First-principles data

- LaSc2ZnN (P4/mmm): MACE-MPA-0 (machine-learned potential) volume of the conventional unit cell 100.5 Å³, number of atoms in the cell 5
- zinc-blende SiGe (F-43m): r²SCAN unit cell volume 171.2 Å³, number of atoms in the cell 8, volume per atom 21.40 Å³
- orthorhombic Al1 Ir1 Zr1 (Amm2, No. 38): r²SCAN unit cell volume (24 atoms) 405.4 Å³, volume per atom 16.89 Å³
- monoclinic Ge2 Mo1 Si2 W1 (Cm, No. 8): SCAN unit cell volume 168.9 Å³, number of formula units Z 2
- triclinic Au1 F6 Ni1 (P-1, No. 2): r²SCAN unit cell volume 199.2 Å³, number of formula units Z 2
- orthorhombic Pb1 S3 Se1 Sn3 (Imma, No. 74): r²SCAN unit cell volume 824.3 Å³, number of atoms in the cell 32, volume per atom 25.76 Å³
- tetragonal In2 S2 Te1 (I41md, No. 109): r²SCAN+rVV10 volume of the conventional unit cell 619.6 Å³, number of atoms in the cell 20
- cubic C3 Ge5 (P-43m, No. 215): PET-OMat-S (machine-learned potential) volume of the unit cell 117.7 Å³, number of formula units Z 1
- SrIr3Ga2 (P6/mmm): SCAN unit cell volume (6 atoms) 102.8 Å³
- MgLaMn2Al (F222): AM05 volume of the unit cell (20 atoms) 375.4 Å³
- tetragonal Ga1 Nb1 Pd6 (P4/mmm, No. 123): r²SCAN unit cell volume 119.7 Å³, number of atoms in the cell 8, volume per atom 14.96 Å³
- hexagonal Al3 Pd1 Rh2 Zr3 (P-62m, No. 189): BLYP unit-cell volume 163.9 Å³, number of atoms in the cell 9
- tetragonal B3 Fe5 (I4/mcm, No. 140): r²SCAN unit cell volume (32 atoms) 286.7 Å³
- orthorhombic Fe2 Mn5 (Immm, No. 71): PBEsol (remark: doubtful) cell volume (14 atoms) 144.8 Å³
- rhombohedral Al1 Nb2 Pt4 Ti1 (R-3m, No. 166): r²SCAN cell volume (hexagonal axes, 24 atoms) 384.7 Å³
- tetragonal Co1 Fe6 Pt1 (P4/mmm, No. 123): r²SCAN unit cell volume (Z = 1) 97.76 Å³
- tetragonal Pr1 Rb1 Te4 (P4/nbm, No. 125): r²SCAN conventional cell volume 452.4 Å³, number of formula units Z 2
- hexagonal rubidium auride (RbAu) (P-6m2, No. 187): LDA unit cell volume (Z = 1) 71.87 Å³
- cubic Au1 In1 Ti6 (Pm-3, No. 200): PBEsol unit cell volume (Z = 1) 133.0 Å³, volume per atom 16.62 Å³
- AgAlTe2 (P3m1): PET-MAD-S 1.6 (machine-learned potential) cell volume 125.1 Å³, number of atoms in the cell 4, volume per atom 31.27 Å³
- tetragonal Au4 Bi4 Sr1 (I4/m, No. 87): HSE06 volume of the unit cell 495.3 Å³, number of formula units Z 2
- orthorhombic O9 Re1 W2 (Cmmm, No. 65): LDA unit cell volume (24 atoms) 320.5 Å³
- TiRh (P4/mmm): HSE06+D3 volume of the conventional unit cell 27.86 Å³, number of formula units Z 1
- tetragonal Co1 Si2 Zr1 (P4/mmm, No. 123): PBE unit cell volume 57.46 Å³, number of atoms in the cell 4